beta-tin nitride; r2SCAN; volume of the unit cell: 233.0 Å³; number of atoms in the cell: 14
palladium; PBEsol; volume of the unit cell: 58.12 Å³; number of atoms in the cell: 4
PbBa$_{2}$Cl$_{6}$ [P31c]; r²SCAN+rVV10; volume of the unit cell (18 atoms): 509.2 Å³; volume per atom: 28.29 Å³
bismuth oxide [Pnma]; PBE; volume of the unit cell (20 atoms): 316.2 Å³
Cu3N [Pm-3m]; MS-B86bl; volume of the unit cell (4 atoms): 54.93 Å³
Au$_{6}$BBi$_{2}$ [Fm-3m]; PBEsol; volume of the unit cell (Z = 4): 671.8 Å³
Mo2MnVPt4 [Cmmm]; r²SCAN+rVV10 (remark: doubtful); volume of the unit cell: 234.0 Å³; number of formula units Z: 2
ZnMg$_{2}$Te$_{3}$ [Cc]; r2SCAN; volume of the unit cell (24 atoms): 768.1 Å³
triclinic H2AlCl5 [P1]; rev-vdW-DF2; volume of the unit cell (8 atoms): 181.4 Å³
V$_{3}$BrCl$_{5}$ [Cm]; r2SCAN; volume of the unit cell: 391.9 Å³; number of atoms in the cell: 18; volume per atom: 21.77 Å³
In$_{2}$SrBa$_{2}$As$_{3}$P [Cm]; PBEsol; volume of the unit cell: 514.6 Å³; number of atoms in the cell: 18
titanium trisulfide [P2$_{1}$/m]; HSE06+D3; volume of the unit cell (8 atoms): 147.6 Å³